Simulation summary

Task: estimate the DFT-r2SCAN result for tetragonal strontium copper oxide (SrCu$_{2}$O$_{4}$) (I4$_{1}$/a).
Answer: calculated electronic band gap 1.02 eV

Task: estimate the DFT-PBEsol result for orthorhombic cesium calcium iodide (Cmcm) (at the lattice parameters of CsPbI$_{3}$).
Answer: calculated electronic band gap 3.43 eV

Task: estimate the DFT-HSE06 result for triclinic strontium yttrium fluoride (Sr$_{4}$Y$_{3}$F$_{17}$) (P1).
Answer: calculated electronic band gap 8.76 eV

Q: What does DFT-HSE06 give for Sr3Hg3Sb4 (P21/m)?
A: The calculated electronic band gap is 0.00 eV.

Task: estimate the DD-r2SCANH result for tetragonal In$_{2}$Al$_{2}$P$_{3}$As (P$\bar{4}$m2) (+3% strain applied along the [110] axis).
Answer: calculated electronic band gap 2.03 eV

Task: estimate the DFT-HSE06 result for monoclinic K$_{2}$FeP$_{2}$O$_{6}$ (C2/m).
Answer: calculated electronic band gap 4.05 eV

Task: estimate the HSE03 result for orthorhombic La$_{2}$Ir$_{2}$Ag intermetallic (Immm) (at the lattice parameters of La$_{2}$Ir$_{2}$Cu).
Answer: calculated electronic band gap 0.00 eV

Task: estimate the HISS result for the (101) face of tetragonal Ti$_{2}$Ta$_{2}$NbRu$_{5}$ intermetallic (P4/mmm) (12.0-Å-thick slab).
Answer: calculated electronic band gap 0.00 eV

Task: estimate the DFT-HSE06 result for Cs3RbTc2O8 (C2/m).
Answer: calculated electronic band gap 1.56 eV

Task: estimate the DFT-HSE06 result for rhombohedral samarium dysprosium oxide (Sm$_{3}$DyO$_{6}$) (R$\bar{3}$) (remark: 4f levels left out).
Answer: calculated electronic band gap 5.48 eV

Q: What does DFT-HSE06 give for monoclinic IrSbTe (P2$_{1}$/c)?
A: The calculated electronic band gap is 0.46 eV.

Task: estimate the DFT-r2SCAN result for β-germanium nitride (P6$_{3}$/m).
Answer: calculated electronic band gap 2.67 eV

Q: What does DFT-HSE06 give for Rb2WOCl5 (I4mm)?
A: The calculated electronic band gap is 0.00 eV.

Q: What does DFT-PBEsol give for Ga2B4As3Sb3 (P3m1)?
A: The calculated electronic band gap is 0.15 eV.

Q: What does DFT-PBEsol give for MoIr3Co2 (P-6m2)?
A: The calculated electronic band gap is 0.00 eV.

Q: What does DFT-HSE06 give for orthorhombic Ag$_{2}$Bi$_{2}$SeS$_{3}$ (Imm2)?
A: The calculated electronic band gap is 0.48 eV.

Q: What does DFT-r2SCAN give for tetragonal indium selenide (In$_{5}$Se$_{8}$) (P$\bar{4}$2m)?
A: The calculated electronic band gap is 0.00 eV.

Task: estimate the DFT-HSE06 result for cubic cesium lithium bismuth chloride (Cs$_{2}$LiBiCl$_{6}$) (Fm$\bar{3}$m).
Answer: calculated electronic band gap 4.53 eV

Q: What does DD-r2SCANH with spin-orbit coupling give for cubic KBaSnNbO$_{6}$ (F$\bar{4}$3m)?
A: The calculated electronic band gap is 5.74 eV.

Q: What does DFT-r2SCAN give for Tl3ThF7 (Cm)?
A: The calculated electronic band gap is 4.53 eV.

Task: estimate the r2SCANh result for La2ZrS5 (Pnma).
Answer: calculated electronic band gap 1.96 eV

Q: What does DFT-r2SCAN give for monoclinic bismuth osmium selenide (BiOsSe) (P2$_{1}$/c)?
A: The calculated electronic band gap is 0.71 eV.

Task: estimate the DFT-HSE06 result for cobalt ludwigite (Co$_{3}$O$_{2}$(BO$_{3}$)).
Answer: calculated electronic band gap 2.80 eV

Task: estimate the DFT-HSE06 result for trigonal lithium indium zirconium bromide (LiInZrBr$_{6}$) (P$\bar{3}$1c).
Answer: calculated electronic band gap 2.12 eV

Task: estimate the sX-LDA result for Al2S3 (R-3).
Answer: calculated electronic band gap 2.66 eV
As measured, Al2S3 (wurtzite) has a band gap of 4.1 eV (298 K).

Q: What does DFT-HSE06 give for Bi2Sn3S6 (C2/m)?
A: The calculated electronic band gap is 0.47 eV.

Task: estimate the DFT-HSE06 result for orthorhombic Rb$_{5}$SbO$_{4}$Cl$_{2}$ (Amm2).
Answer: calculated electronic band gap 4.58 eV

Task: estimate the DFT-r2SCAN result for monoclinic copper gold bismuth telluride (CuAuBi$_{2}$Te$_{6}$) (Cm) (under uniaxial strain of +2.4% in the [001] direction, other dimensions fixed).
Answer: calculated electronic band gap 0.24 eV

Task: estimate the DFT-HSE06 result for monoclinic SnReS$_{2}$Se$_{2}$ (Pm) (external pressure of 4 GPa).
Answer: calculated electronic band gap 0.00 eV

Task: estimate the AM05 result for β-strontium cyanamide (R$\bar{3}$m) ([11$\bar{2}$0]–[0001] shear strain: +5.4%).
Answer: calculated electronic band gap 3.41 eV

Q: What does DFT-HSE06 give for tetragonal Rb$_{3}$Li$_{2}$GaMo$_{4}$O$_{16}$ (I$\bar{4}$2d)?
A: The calculated electronic band gap is 5.64 eV.

Task: estimate the DFT-HSE06 result for orthorhombic palladium silver copper sulfide (PdAgCuS$_{4}$) (Imma) (external pressure of 1.5 GPa).
Answer: calculated electronic band gap 0.00 eV